Within r2SCAN+rVV10, H2NiO2 (C2/m) is found to have a conventional cell volume (Z = 2) of 75.04 Å³.
ZrPdIn<sub>5</sub> (P4/mmm) was studied in r2SCAN+SOC, where its unit-cell volume (Z = 1) equals 155.0 Å³.
Within r2SCAN+D3(BJ)-ATM, Sc<sub>2</sub>PdLi (Immm) is found to have a unit cell volume (Z = 2) of 145.1 Å³.
Within r2SCAN meta-GGA, neodymium dititanate (P2<sub>1</sub>) is found to have a unit cell volume of 546.0 Å³ and a number of atoms in the cell of 44.
Within HSEsol, Au2Ga2SSe3 (C2) is found to have a volume of the unit cell of 362.9 Å³, a number of atoms in the cell of 16 and a volume per atom of 22.68 Å³.
Within HSE06 hybrid DFT, Cs<sub>2</sub>Mg<sub>2</sub>Si<sub>2</sub>O<sub>7</sub> (P-31m) is found to have a volume of the unit cell of 167.5 Å³ and a number of atoms in the cell of 13.
Within DFT-LDA, Zn<sub>4</sub>S<sub>3</sub>Se (P3m1) is found to have a unit cell volume of 155.7 Å³ and a number of formula units Z of 1.
Hf<sub>2</sub>Ir<sub>2</sub>BiSb (P-4m2) was studied in HSE06 hybrid DFT, where its volume of the conventional unit cell equals 127.5 Å³, its number of formula units Z equals 1 and its volume per atom equals 21.25 Å³.
PtCs4Cl2 (I4/mmm, no. 139) was studied in r2SCAN+rVV10, where its unit cell volume equals 541.0 Å³ and its number of formula units Z equals 2.
Within r2SCAN meta-GGA, KBa<sub>2</sub>FeSe<sub>4</sub> (I-42m) is found to have a volume of the unit cell (Z = 2) of 483.5 Å³.
Y<sub>4</sub>Zr (I4/m) was studied in HISS, where its unit cell volume equals 317.3 Å³ and its number of formula units Z equals 2.
NiIr<sub>4</sub>ZnGa<sub>2</sub> (P4/mmm) was studied in r2SCAN meta-GGA, where its unit cell volume (Z = 1) equals 107.3 Å³.
PbI2 (P42/mnm) was studied in DFT (PBEsol), where its unit cell volume (Z = 2) equals 269.2 Å³.
InGaAs<sub>2</sub> (P3m1) was studied in MS2, where its cell volume equals 102.3 Å³ and its number of formula units Z equals 1.
Mg<sub>3</sub>ZnIn<sub>3</sub> (Cmmm) was studied in r2SCAN meta-GGA, where its volume of the conventional unit cell (Z = 4) equals 621.9 Å³.
Within GFN1-xTB (tight binding), aluminium arsenide (P4<sub>2</sub>/mnm) is found to have a cell volume V (Z = 4) of 183.6 Å³.
Ba<sub>2</sub>SrS<sub>3</sub> (P-3m1) was studied in r2SCAN meta-GGA, where its unit cell volume equals 187.4 Å³ and its number of atoms in the cell equals 6.
CrCo<sub>5</sub> (Cmmm) was studied in MEAM (force field), where its unit cell volume equals 132.9 Å³, its number of formula units Z equals 2 and its volume per atom equals 11.08 Å³.
Tl2ScInTe4 (I-42m) was studied in r2SCAN+rVV10, where its unit cell volume (16 atoms) equals 526.2 Å³.
ordered Sn<sub>0.25</sub>Ge<sub>0.75</sub> (P-4m2) was studied in PET-OMAD-S (machine-learned potential), where its unit cell volume (4 atoms) equals 102.5 Å³.
RuO<sub>2</sub>H (P2<sub>1</sub>) was studied in r2SCAN meta-GGA, where its unit cell volume (16 atoms) equals 130.4 Å³.
Within DFT (PBEsol), ZrSi4C4Sn (Cm) is found to have a unit cell volume (20 atoms) of 273.5 Å³.
Within HSEsol, BaSb<sub>2</sub>Te<sub>4</sub> (R-3m) is found to have a volume of the unit cell (hexagonal axes) of 720.5 Å³, a number of formula units Z of 3 and a volume per atom of 34.31 Å³.
Within r2SCAN meta-GGA, Sc<sub>3</sub>CO<sub>2</sub> (C2/m) is found to have a unit cell volume of 277.9 Å³ and a number of atoms in the cell of 24.